Simulation summary

C9H11BrN2O3 (P-1) | r²SCAN+rVV10 | a-axis hole effective mass 2.5 m0 | hole effective mass at 13° from [01−1] 9.2 m0 | effective mass of holes at 21° to the ac-plane normal 16 m0
YIn on GaN(0001) | r²SCAN | interface energy -0.26 J/m2
Gd2O2Te (I4/mmm) | r²SCAN | formation enthalpy -3.2 eV/atom
CdMg2O3 (Cc) | r²SCAN | largest electro-optic tensor element rij 2.69 pm/V | (n³r)_max 17.5 pm/V | maximum n³r/ε with ε along the applied field 2.53 pm/V
Ag2BaSe4Sn (I222), Ag vacancy | HSE | (0/−1) acceptor level above the valence band 0.03 eV | (0/−1) acceptor level below the conduction band 0.83 eV
delafossite AgO2Sc, O interstitial | r²SCAN with HSE06 band edges | (−1/−2) double acceptor level above the valence band 2.44 eV | (−1/−2) double acceptor level below the conduction band 1.07 eV
F3KLi2 (Immm), -0.8% biaxial strain in the (010) plane | G0W0+BSE | exciton binding energy (lowest direct state) 1.748 eV | E_opt (first bright exciton) 10.13 eV | refractive index at λ = 589 nm from the Bethe–Salpeter equation 1.412
Ba3CaTe4 (P4/mmm) | r²SCAN | hole effective mass (harmonic mean over directions) 0.426 m0 | GH 18.95 GPa | Hill Young's modulus EH 47.47 GPa | elastic constant C11 55.44 GPa | elastic constant C12 29.60 GPa
laurionite-type HIOPb, substitutional S impurity at the O site | HSE | (+2/0) transition level above the valence band 0.71 eV | (+2/0) transition level below the conduction band 2.97 eV | (0/−2) transition level above the valence band 3.14 eV | (0/−2) transition level below the conduction band 0.54 eV
IrB2 (Pmmn) | r²SCAN | shear elastic modulus 105 GPa | modulus of elasticity in tension 282 GPa | Poisson ratio (ν) 0.34 | density 12.4 g cm⁻³ | bulk modulus under hydrostatic loading 286 GPa | elastic anisotropy (universal index) 1.5
H-type La2O7Si2 (P-1), at 600 K | r²SCAN | cutoff frequency for 50% of the phonon heat transport 51 1/cm | cutoff frequency for 90% of the phonon heat transport 245 1/cm
NaPt3B (P6/mmm) | PBEsol with spin–orbit coupling | ωp 5.1 eV | RMS Fermi speed 0.70 ×10⁶ m/s | Allen–Dynes logarithmically averaged phonon energy 13 meV | ħω̄_2 26 meV | λ⟨(ħω)²⟩ 140 meV² | phonon energy at 50% of the integrated e-ph coupling strength λ 11 meV
PtSb2Sr (Cmcm) | r²SCAN+rVV10 | unscreened intraband plasma energy 4.31 eV | minimum unscreened plasma energy over polarizations 2.53 eV | first (lowest) plasmon energy 13.06 eV | absorptance averaged over the solar spectrum in the opaque limit 45 % | daylight transmission at 10 nm thickness 36 % | bandwidth of hyperbolic dispersion 0.00 eV
BeCu2Se4Sn (I-4) | r²SCAN with spin–orbit coupling (remark: The undoped crystal's own electrons and holes change the coefficient by 10 μV/K or more up to 10¹⁸ per cm³ at 600 K and up to 10¹⁹ at 900 K, and the second set's often at heavier doping and lower temperature too. Those values, of which some even have their sign reversed, hang on the gap, and on giving electrons and holes the same relaxation time. r2SCAN usually makes a gap too narrow. HSE06 gives these bands a gap of 1.12 eV) | intrinsic thermopower at 300 K with a scattering rate proportional to the density of states -720 μV/K | intrinsic thermopower at 600 K with a scattering rate proportional to the density of states -345 μV/K | intrinsic thermopower at 900 K with a scattering rate proportional to the density of states -228 μV/K
HfMoS6Ta (P3m1) | rVV10 | V/N 20 Å3/atom
Au4GeP10 (R3m) | r²SCAN | color coordinate L* 71 | color coordinate a* 0.00 | b* coordinate in CIELAB colour space 1 | chroma (C*ab) 1